DFT results

Q: What does CHGNet 0.3.0 (machine-learned potential) give for Hf2N2S (P-3m1)?
A: The cell volume is 72.46 Å³, the number of formula units Z is 1 and the volume per atom is 14.49 Å³.

Q: What does LDA give for rhombohedral NiTe$_2$ (R-3m)?
A: The cell volume V (hexagonal axes) is 220.2 Å³ and the number of atoms in the cell is 9.